crystal & space group & method & result \\
\hline
MgSc2ZrN4 & I-42m & MACE-MPA-0 (machine-learned potential) & cell volume 236.0 Å³; number of atoms in the cell 16 \\
cubic GaP & - & DFT-LDA & cell volume 157.7 Å³; number of formula units Z 4 \\